First-principles data

Ta3Mn5Co3Zn (No. 156) by PBEsol+DMFT → γ_el 45.82 mJ/(mol K²)
ScRu2BP (No. 63) by PBEsol+DMFT → γ_el 5.475 mJ/(mol K²)
YFe2N6 (No. 191) by PBEsol+DMFT → γ_el 5.139 mJ/(mol K²)
Ir2Co5 (001) surface (No. 12), t_film = 11.2 Å by PBEsol+DMFT → γ_el 74.41 mJ/(mol K²)
B27 iron monoboride (FeB) by PBEsol+DMFT → γ_el 22.06 mJ/(mol K²); vs experimental value: Sommerfeld coefficient 10.33 mJ/(mol K²)
Sc2TiN (No. 71), in the unit cell of Sc2ZrN by PBEsol+DMFT → γ_el 10.016 mJ/(mol K²)
BaSrCuO2Se (No. 139) by PBEsol+DMFT → γ_el 4.920 mJ/(mol K²)
Ti4GeC2S (P-6m2), on the lattice of Hf4GeC2S by PBEsol+DMFT → γ_el 12.408 mJ/(mol K²)
Ni5AlSe2 (No. 139), biaxially strained by +1.5% in the (001) plane by PBEsol+DMFT → γ_el 14.064 mJ/(mol K²)
LaNi2SnP (P4/nmm) by PBEsol+DMFT → γ_el 7.885 mJ/(mol K²)
CsVS2 (No. 15), uniaxial strain ∥ [010]: -3%, transverse dimensions constant by PBEsol+DMFT → γ_el 29.720 mJ/(mol K²)
diniobium carbide (Nb2C) (No. 164) by PBEsol+DMFT → γ_el 2.940 mJ/(mol K²); vs experimental value: Nb2C (orthorhombic): Sommerfeld coefficient 0.84 mJ/(mol K²) (low-temperature specific heat)